DFT results

the interface between HfAl3 and SiGe(110) was studied in r²SCAN with HSE06 band edges (remark: this method failed its lab check), where its φBn equals 0.58 eV and its φBp equals 0.46 eV. Within r²SCAN, ZnIn [P21/m] is found to have a free-carrier plasma energy without interband screening of 8.64 eV, a lowest principal unscreened plasma frequency of 7.76 eV, an energy of the lowest-lying plasmon of 11.40 eV, a −Re(ε)/Im(ε) at a wavelength of 633 nm of 1.0, a solar absorptance of an opaque sample of 18 % and a daylight transmittance of a 10 nm film of 11 %. Ba2ZnSi2O7 [C2/c, #15] was studied in r²SCAN, where its O 2p PDOS per atom integrated over occupied states equals 5.3 and its centroid of the occupied O 2p PDOS (E_VBM = 0) equals -2.23 eV. Within CHGNet 0.3.0 (machine-learned potential), CuSnF6 [P-1, #2] (-4.5% strain applied along the [010] axis) is found to have a minimum optical phonon frequency ω_min at the Γ point (imaginary modes negative) of 78.59 cm⁻¹. Ca6SnO8 [Fm-3m, #225] was studied in r²SCAN, where its electronic contribution to the dielectric constant equals 3.35, its ε0 − ε∞ equals 7.74, its refractive index equals 1.83, its Δn equals 0.000, its R (below Eg) equals 0.086 and its electronic dipole polarizability equals 22.6 Å³ per formula unit. Ba2ZrTiN4 [P4mm, #99] was studied in r²SCAN (remark: signs depend on the cell's orientation), where its piezoelectric modulus e15 equals -0.03 C m⁻², its piezoelectric modulus e31 equals 0.48 C m⁻² and its piezoelectric modulus e33 equals -0.95 C m⁻². Within r²SCAN+rVV10, GeS monolayer in contact with Ti(10-11) (remark: the sheet didn't stay whole) is found to have an ideal work of separation (unrelaxed) of 5.492 J m⁻², a contact work function of 4.317 eV and a VL shift on addition of the two-dimensional layer of 0.156 eV. Within r²SCAN, SrPdAs2 [Cmcm, #63] is found to have a g(EF) of 0.31 per eV per atom. Te2O5 [P21] (temperature: 300, mass of: O, mass: 127.6) was studied in Boltzmann equation in r²SCAN, with O's mass set to 127.6, where its orientation-averaged phonon thermal conductivity at 300 K from the Boltzmann transport equation using r²SCAN and a modified mass for one element equals 3.10 W/m-K, its r2SCAN Boltzmann-transport lattice thermal conductivity κl along the best-conducting direction at 300 K after mass substitution on one element equals 4.27 W/m-K, its lattice thermal conductivity along the least conductive direction at 300 K (BTE, r2SCAN, one element's atomic mass modified) equals 1.45 W/m-K, its κ_lat anisotropy ratio (max/min) at 300 K from the r2SCAN phonon BTE with mass substitution on a single element equals 2.95, its κ_lat (avg., isotopically pure, 300 K, r2SCAN-BTE, mass of one element modified) equals 3.12 W/m-K and its average frequency-normalised phonon broadening at 300 K from Boltzmann transport in r2SCAN with a modified mass for one element equals 1.41 %. Pt3In2Si [Cmcm, #63] was studied in r²SCAN (remark: metallic, and in good metals electrons carry most of the heat), where its B/G ratio equals 2.94, its compressional wave velocity equals 4.19 km/s, its transverse sound velocity equals 2.03 km/s, its average sound velocity equals 2.28 km/s, its Debye temperature θD equals 257 K and its theoretical minimum κL equals 0.66 W/m-K. K2Sc2TeS6 [C2/m, #12] was studied in r²SCAN+rVV10, where its conduction-band density-of-states effective mass equals 13 mₑ, its effective DOS Nc (T = 300 K) equals 1.1e+21 per cm³, its CB1–CB2 separation equals 0.00 eV, its effective mass (holes) equals 1.3 mₑ, its hole density-of-states effective mass equals 4.2 mₑ and its 300 K effective density of valence-band states NV equals 2.1e+20 per cm³. The (010) face of TiCo6Al5 [Cmmm, #65] (18.1 Å thick) was studied in HSE12, where its calculated VBM–CBM gap equals 0.00 eV. Within GGA-PBEsol, CdZnHg2STe3 [Amm2, #38] (remark: without LO-TO splitting) is found to have a highest-frequency Γ mode without LO–TO splitting of 231 cm⁻¹. Ba4Te3S [P2/c, #13] was studied in r²SCAN+rVV10, where its C44 equals 28.5 GPa, its C55 equals 28.9 GPa, its C66 equals 21.0 GPa, its C15 equals -11.2 GPa, its C25 equals 10.9 GPa and its C35 equals 0.0 GPa. As measured, K2ReF8 (Pnma) has a density of 4.35 g/cm³. potassium octafluororhenate(VI) (K2ReF8) [Pnma, #62] was studied in r²SCAN, where its E_above_hull equals 0.0 meV/atom, its cohesive energy Ec equals 4.22 eV/atom, its density equals 4.41 g cm⁻³ and its formation energy with SOC equals -2.732 eV/atom. RbHS2O7 [P21/c, #14] was studied in r²SCAN, where its C46 equals 0.4 GPa.